compound	symmetry	functional	directional harmonic mean hole mass ⟨1/mh*⟩⁻¹ [m0]
orthorhombic GaLuO₃	Cmcm	TASK	1.258